First-principles data

Formula; Symmetry; Case; Theory; Volume [Å³ per atom]
PbCd₃Se₃Te; Pmm2; +1.5% isotropic strain within the (010) plane; optPBE-vdW; 34.7